Bi3SbTe6 (R3m) by an independent-particle absorption spectrum (r²SCAN, shifted to HSE06's gap) => calculated blueshift of the optical absorption onset from the electronic band gap 0.16 eV, 589 nm birefringence 0.215, index of refraction at 589 nm 6.15
Ba4 O12 Te1 Zr3 (Im-3m, No. 229) by an independent-particle absorption spectrum (r²SCAN, shifted to HSE06's gap) => calculated blueshift of the optical absorption onset from the electronic band gap 0.45 eV, 589 nm birefringence 0.000, index of refraction at 589 nm 2.25